Ni5InSe8 (F-43m)
functional: DFT-r2SCAN
Ni 3d projected DOS at the Fermi level (states/eV per Ni atom): 0.43
In 5s projected DOS at the Fermi level (states/eV per In atom): 0.008
In 5p projected DOS at the Fermi level (states/eV per In atom): 0.030
Se 4p projected DOS at the Fermi level (states/eV per Se atom): 0.34

ZnWF₆ (R3̄, No. 148), neutral vacant W site, 32-atom cell, from the pure elements
functional: GAM
energy of formation: 1.29 eV

TlPdPuS3 (Cmcm)
functional: DFT-r2SCAN
theoretical electronic band gap E_g with SOC included: 0.00 eV

SnSb₄Se₄(0001) surface (P3̄m1, No. 164)
functional: r²SCAN+rVV10
electron work function: 3.75 eV